Computed values

At the DFT (r2SCAN) level, Ag1 O4 Ru1(103) in No. 88 (terminated by AgO over O) shows an E<sub>vac</sub> − E<sub>F</sub> of 5.3 eV.
According to r2SCAN+rVV10, Bi2 Sr1 Zn1(001) in No. 139 (terminated by half a layer of Sr over 2 Bi) has an E<sub>vac</sub> − E<sub>F</sub> of 1.8 eV.
According to DFT (r2SCAN), the (001) surface of NiPd2Zn3 in P4/mmm (ending in half a plane of Zn over Pd, Zn and Ni) has an E<sub>vac</sub> − E<sub>F</sub> of 4.1 eV.
At the DFT (r2SCAN) level, Ag4 Ga2 Na1(310) in No. 136 shows an E<sub>vac</sub> − E<sub>F</sub> of 3.8 eV.
According to DFT (r2SCAN), the (20-1) surface of SrNb5Se8 in C2/m (ending in Sr over Se) has an E<sub>vac</sub> − E<sub>F</sub> of 2.9 eV.
At the DFT (r2SCAN) level, a (010) film of Sc2NiAs (about 9 Å thick (on the ordered crystal's own axes), with Pd for the outermost Ni) shows an E<sub>vac</sub> − E<sub>F</sub> of 4.0 eV.
At the hybrid DFT (HSE06) level, the (100) surface of TiNi2Al5 in I4/mmm (9.8 Å film) shows an E<sub>vac</sub> − E<sub>F</sub> of 4.5 eV.
According to DFT (r2SCAN), Hf1 Zr3(10-10) in No. 194 has an E<sub>vac</sub> − E<sub>F</sub> of 3.7 eV.